{"compound": "MgBe2V2O8", "space_group": "P-3", "method": "r2SCAN meta-GGA", "conventional cell volume (13 atoms) [Å³]": 143.7}
{"compound": "Li2V3F8", "space_group": "R-3m", "method": "r2SCAN+rVV10", "cell volume V (hexagonal axes) [Å³]": 452.0, "number of atoms in the cell": 39}
{"compound": "tetragonal CuPt4Ni3", "space_group": "I4/mmm", "method": "BEEF-vdW", "unit-cell volume [Å³]": 220.4, "number of formula units Z": 2, "volume per atom [Å³]": 13.77}
{"compound": "trigonal Sr3Ca5Ni", "space_group": "P3m1", "method": "DFT (PBE)", "unit cell volume (Z = 2) [Å³]": 759.4}
{"compound": "tetragonal Hf5Pd2", "space_group": "I4/mmm", "method": "DFT (PBEsol)", "unit-cell volume (Z = 2) [Å³]": 271.0}
{"compound": "rock-salt RbF", "space_group": "Fm-3m", "method": "DFT (PBEsol)", "volume of the conventional unit cell (8 atoms) [Å³]": 176.5}
{"compound": "tetragonal perovskite BTO", "method": "DFT (PBE)", "unit cell volume [Å³]": 67.51, "number of formula units Z": 1, "volume per atom [Å³]": 13.50}
{"compound": "tetragonal CsBaP", "space_group": "P4/nmm", "method": "DFT (PBEsol)", "cell volume (6 atoms) [Å³]": 248.0, "volume per atom [Å³]": 41.34}